We ran r²SCAN on Ba2Pd4ZnSn3 (P-4m2, tetragonal) and found that its electrons per atom (filled shells, Ba 5p) is 6.0, its band centre from the Fermi level (filled shells, Ba 5p) is -13.47 eV, its electrons per atom (filled shells, Pd 4d) is 9.4, its band centre from the Fermi level (filled shells, Pd 4d) is -3.06 eV, its electrons per atom (filled shells, Zn 3d) is 10 and its band centre from the Fermi level (filled shells, Zn 3d) is -7.25 eV. We ran HSE on Se_Si substitutional impurity at the WSi2(110)∥Si(001) interface (areal density 1.12 × 10¹⁴ cm⁻²) (remark: an idealized interface; the same calculation in r2SCAN failed its lab check) and found that its energy relative to the main interface site (in place of Si, in the interior of Si) is 2.02 eV, its energy relative to the main interface site (in place of Si, in the third atomic layer of Si) is 0.51 eV, its energy relative to the main interface site (in place of Si, in the first atomic layer of Si) is 0.00 eV and its energy relative to the main interface site (in place of Si, in the interior of WSi2) is 2.80 eV. As measured, CaFeSi2O6 (C2/c) has a bulk modulus of 120 GPa (hedenbergite). When clinopyroxene CaFeSi2O6 is calculated with HSE06+D3, Reuss's bound, as under hydrostatic pressure, the bulk modulus is 118 GPa. We ran r2SCAN with HSE06 band edges on N_O in Sr6ScAl(BO3)6 (R-3, rhombohedral) (18f site at (0.03, 0.88, 0.14), most favorable growth conditions for the defect) and found that its formation energy with Fermi level at valence band top (charge +1) is 1.56 eV, its formation energy with Fermi level at valence band top (charge 0) is 2.36 eV and its formation energy with Fermi level at valence band top (charge -1) is 5.21 eV. When the (100) surface of Ga8BiAs7 (F-43m) (ending in half a plane of Ga over BiAs3, 4 Ga and 4 As, from the bulk band edges) is calculated with HSE, the surface ionization energy is 4.3 eV. We ran EV93 on SrCaMgSe3 (C2/c, monoclinic) and found that its mean electronic relative permittivity is 5.475 and its long-wavelength refractive index (mean over directions) is 2.340. When holes in BiRuSe (P21/c) is calculated with r2SCAN + SOC (remark: The undoped crystal's own electrons and holes change the coefficient by 10 μV/K or more up to 10¹⁹ per cm³ at 600 K and up to 10²⁰ at 900 K, and the second set's often at heavier doping and lower temperature too. Those values, of which some even have their sign reversed, hang on the gap, and on giving electrons and holes the same relaxation time. r2SCAN usually makes a gap too narrow. HSE06 gives these bands a gap of 0.80 eV), the highest power factor over relaxation time (300 K) is 17 ×10¹⁰ W/(m K² s), the highest power factor over relaxation time (600 K) is 36 ×10¹⁰ W/(m K² s) and the highest power factor over relaxation time (900 K) is 41 ×10¹⁰ W/(m K² s). We ran r²SCAN on MnZrGeN3 (P4/nmm, tetragonal) and found that its formation energy is -0.6 eV/atom. We ran r2SCAN+rVV10 on CaO2(001) on SrZnO2(101) and found that its work of separation is 1.07 J/m², its shortest distance across is 2.10 Å and its interface dipole is 1.35 eV. When ErMgNi (P-62m, hexagonal) is calculated with r²SCAN, the volume is 19 Å³/atom. We ran HSE on KTlOsF6 (C2, monoclinic) and found that its calculated band gap is 2.2 eV. When Li4PbCu3F12 (Im-3, cubic) is calculated with r2SCAN+U, the mean Bader charge (Li) is 0.92 e, the mean Bader charge (Pb) is 1.63 e, the mean Bader charge (Cu) is 1.41 e and the mean Bader charge (F) is -0.79 e.